Calculated properties

Calculations on Lu2PN (space group P4/mmm, tetragonal) with DFT-PBE yield a conventional cell volume of 70.12 Å³, a number of atoms in the cell of 4 and a volume per atom of 17.53 Å³.
With r²SCAN+rVV10, we obtain for SrPbSb2O4Cl2 (space group Amm2) a conventional cell volume of 370.3 Å³, a number of atoms in the cell of 20 and a volume per atom of 18.52 Å³.
With DFT-PBE, we obtain for IrYP (space group P6_3/mmc, hexagonal) a unit-cell volume (Z = 2) of 114.4 Å³.
Calculations on InIr2O6 (space group P21/m) with DFT-r2SCAN yield a volume of the conventional unit cell (18 atoms) of 206.8 Å³ and a volume per atom of 11.49 Å³.
Calculations on NiZr2Ge2 (space group C2/m, monoclinic) with PET-OMat-S (machine-learned potential) yield a volume of the unit cell of 340.4 Å³ and a number of formula units Z of 4.
With DFT-r2SCAN, we obtain for Al3Cu (space group P4/mmm, tetragonal) a cell volume V (Z = 1) of 58.42 Å³.
Calculations on Sr3Zn (space group P4/mmm) with DFT (LDA) yield a unit-cell volume (Z = 1) of 138.3 Å³.
Calculations on Pt5Ni3GeSi7 (space group Pm, monoclinic) with DFT-PBE yield a volume of the conventional unit cell of 231.0 Å³, a number of formula units Z of 1 and a volume per atom of 14.44 Å³.
With r²SCAN+rVV10, we obtain for K3Mg2Cl7 (space group I4/mmm) a conventional cell volume (Z = 2) of 611.0 Å³.
Calculations on RuNb7 (space group I4/mmm, tetragonal) with DFT-HSE06 yield a cell volume V (16 atoms) of 273.6 Å³ and a volume per atom of 17.10 Å³.
With DFT-r2SCAN, we obtain for Zr2RhB6 (space group Pbam) a unit-cell volume of 351.7 Å³ and a number of formula units Z of 4.
With TM, we obtain for Tl3La3S3TeSe2 (space group Cm, monoclinic) a volume of the unit cell of 741.9 Å³ and a number of formula units Z of 2.
With DFT-PBEsol, we obtain for KLiTe (space group P4/nmm) a cell volume V (Z = 2) of 174.7 Å³ and a volume per atom of 29.12 Å³.
With MACE-MPA-0 (machine-learned potential), we obtain for Zn2Pd3NiLa4 (space group Cm, monoclinic) a conventional cell volume (20 atoms) of 454.7 Å³.
Calculations on shcherbinaite (V2O5) with DFT-r2SCAN yield a unit cell volume of 178.4 Å³, a number of formula units Z of 2 and a volume per atom of 12.74 Å³.
With mBEEF, we obtain for Al3Ti2Hf2 (space group P6/mmm, hexagonal) a cell volume V (7 atoms) of 122.7 Å³.
With DFT-PBE, we obtain for L12 InMg3 (space group Pm-3m, cubic) (remark: doubtful) a volume of the unit cell (4 atoms) of 91.42 Å³ and a volume per atom of 22.85 Å³.
With MACE-MPA-0 (machine-learned potential), we obtain for Al7Co3Ti6 (space group Pmm2, orthorhombic) a unit cell volume (Z = 1) of 235.5 Å³.
Calculations on MgCdTe2 (space group P-4m2) with PET-OMAD-S (machine-learned potential) yield a unit cell volume of 135.1 Å³ and a number of formula units Z of 1.
Calculations on InBa3O (space group Pm-3m, cubic) with WC yield a volume of the unit cell of 159.3 Å³ and a number of formula units Z of 1.
Calculations on Ni4Co (space group R-3m, rhombohedral) with DFT-r2SCAN yield a unit cell volume (hexagonal axes) of 158.2 Å³ and a number of formula units Z of 3.
Calculations on Ni5SbP (space group P4/mmm, tetragonal) with DFT-r2SCAN yield a cell volume V (Z = 1) of 85.12 Å³ and a volume per atom of 12.16 Å³.
With GFN1-xTB (tight binding), we obtain for AlGa3In2P6 (space group P3m1, trigonal) a unit cell volume of 278.9 Å³ and a number of formula units Z of 1.
Calculations on VMn2F6 (space group P-31m, trigonal) with r²SCAN+U yield a unit cell volume (9 atoms) of 113.4 Å³.